## Mn2Pu5S12 in C2/m
r2SCAN results
calculated band gap: 0.00 eV

## CaLaO₂(O₂) in Cm, #8
r2SCAN results
calculated band gap: 0.19 eV

## Tl₄Sb₂S₅ in Cm, #8
r2SCAN+rVV10 results
calculated band gap: 1.05 eV

## Mo0.5W0.5O3 in P21/c, random alloy
HSE06 results
calculated band gap: 2.80 eV

## In₂Mo₁₅Se₁₉ in R-3c, #167
HSE06 results
calculated band gap: 0.00 eV
measured: band gap 0 eV (rhombohedral In2Mo15Se19 type, a metal, no gap)

## Cu₂TiS₃ in Cmc2₁, #36
HSE06 results
calculated band gap: 0.94 eV

## Si₂CSn in Fmm2, #42, +1.2% equibiaxial strain in (001)
LDA results
calculated band gap: 0.00 eV

## ordered Ge₀.₂₅Si₀.₇₅ in P-4m2, #115
HSE06 results
calculated band gap: 0.96 eV

## BaMgAl in I4/mmm, #139, -1% [110] uniaxial strain
HSEsol results
calculated band gap: 0.00 eV

## Zr2N2O in I4/mmm, (100) surface, 10.0 Å film
HSE06 results
calculated band gap: 3.13 eV

## niobium monoxide in Pm-3m, #221
r2SCAN+rVV10 results
calculated band gap: 0.00 eV
measured: band gap 0 eV (NaCl type, a metal, no gap)

## Ba₂OsBiO₆ in R-3, #148
SOGGA results
remark: not the ground state
calculated band gap: 0.20 eV

## Hg₅ZnS₃Se₃ in P3m1, #156
N12 results
calculated band gap: 0.00 eV

## (10-10) KRhTe₂ surface in P-3m1, #164, t_film = 14.1 Å
HSE06 results
calculated band gap: 0.80 eV

## Ti₃Te₂Se in R32, #155, lattice parameters set to Zr₃Te₂Se values
PBEsol results
calculated band gap: 0.00 eV

## Ta₆InSn in Pm-3, #200
optB88-vdW results
calculated band gap: 0.00 eV

## B5N4P in I-4, +2.4% uniaxial strain along [001]
PBEsol+D3(BJ) results
calculated band gap: 2.80 eV

## niobium monotelluride in P-6m2, #187
MS2 results
calculated band gap: 0.00 eV

## SrY₂MnN₄ in Cmcm, #63
HSE06 results
calculated band gap: 0.00 eV

## La3NTe3 in C2/m
r2SCAN+rVV10 results
calculated band gap: 1.40 eV

## CaMgSnS₄ in P4₁22, #91
HSE06 results
calculated band gap: 2.65 eV

## TiTaW₂ in Pmmm, #47
HSE06 results
calculated band gap: 0.00 eV

## ordered Ga₀.₅In₀.₅P in P3m1, #156
evGW0@PBEsol results
calculated band gap: 1.50 eV
measured: Ga0.5In0.5P (alloy, F-43m): band gap 1.98 eV

## MgHfN2 in I41/amd
r2SCANh results
calculated band gap: 1.81 eV